Calculated properties

formula  space group  system  functional  remark  result
trigonal Na<sub>3</sub>Sr<sub>9</sub>Rh<sub>2</sub>  #164  -  r²SCAN  the magnetic order is undecided  largest local moment 0.02 μB; net magnetization 0.01 T; magnitude of the spin polarisation of the Fermi-level density of states 2 %
GaAl4N5  Imm2  +0.5% uniaxial strain along [100]  GGA-PBEsol  -  lowest optical phonon frequency at Γ (imaginary shown as negative) 155.8 1/cm; average lattice thermal conductivity at room temperature 102.1 W/m-K; orientation-averaged phonon thermal conductivity at room temperature for isotopically pure material 105.3 W/m-K
Ta2RuPtSn2  I-42d  N on Sn's site  r2SCAN with HSE06 band edges  -  ZPL (h⁺ capture at q = -2) 0.90 eV; Franck-Condon shift d<sub>FC</sub> for capture of a hole by a center of charge -2 0.10 eV; PL peak position for radiative hole capture by the -2 charge state 0.79 eV; emission bandwidth at room temperature for hole capture by a center of charge -2 0.17 eV
trigonal SrNiCuSi  #164  -  r²SCAN  -  N_4d(E<sub>F</sub>) of Sr in states/(eV·Sr atom) 0.35; N_3d(E<sub>F</sub>) of Ni in states/(eV·Ni atom) 0.49; N_3d(E<sub>F</sub>) of Cu in states/(eV·Cu atom) 0.070; N_3p(E<sub>F</sub>) of Si in states/(eV·Si atom) 0.30
tetragonal PrSi<sub>2</sub>  #141  -  r²SCAN  -  N_5d(E<sub>F</sub>) of Pr in states/(eV·Pr atom) 0.55; N_3p(E<sub>F</sub>) of Si in states/(eV·Si atom) 0.23
tetragonal Ga(NO<sub>2</sub>)(NO<sub>3</sub>)<sub>4</sub>  #82  -  DD-RSH-CAM with spin-orbit coupling  -  calculated bandgap difference (lowest direct − fundamental, DD-RSH-CAM) 0.03 eV
triclinic K<sub>2</sub>SnO<sub>2</sub>  #2  -  r2SCAN+rVV10  -  magnetization M 0.00 μB/atom
MgSc2Se4  I-42d  -  r²SCAN  -  E above hull 72 meV per atom; E<sub>coh</sub> per atom 4.60 eV/atom; density ρ 4.30 g/cm³
orthorhombic ZrSnSe<sub>4</sub>  #44  isolated sheet, 1L  vdW-DF2  doubtful  surface ionisation energy 6.01 eV
orthorhombic CaZnO<sub>2</sub>  #62  (001) facet, outermost layer O, subsurface Zn  r²SCAN  -  surface energy 1.37 J/m²
monoclinic TeSe<sub>2</sub>  #5  -  r2SCAN+rVV10  -  average QTAIM atomic volume of Te 31.4 Å^3; average QTAIM atomic volume of Se 27.5 Å^3
CoMnCrO4  P4122  -  HSE06  -  calculated energy band gap 1.66 eV
Ru2Ge3  P-4c2  (001) surface, ending in half a plane of Ru over 2 Ge  r²SCAN  -  shift of the outer Ru atoms toward the vacuum, relative to the slab midplane -0.29 angstrom
non-crystalline P<sub>5</sub>S<sub>44</sub>Se<sub>51</sub>  -  -  r2SCAN+rVV10  a learned potential made the glass  density ρ 3.19 g/cm³
orthorhombic Fe<sub>2</sub>Pt<sub>2</sub>Ni<sub>3</sub>  #65  under uniaxial strain of -0.5% in the [100] direction  PET-OMat-S (machine-learned potential)  -  strain energy 0.232 meV per atom; uniaxial normal stress (compression negative) -1.154 GPa
CaF2  P-62m  -  r²SCAN  -  conduction-band density-of-states effective mass 0.81 mₑ; conduction-band effective DOS at room temperature 1.8e+19 per cm³; energy difference between the first and second conduction bands 1.42 eV; effective hole mass 7.4 mₑ; DOS effective mass m*<sub>DOS</sub> (holes) 33 mₑ; hole effective density of states (Nv) at room temperature 4.8e+21 per cm³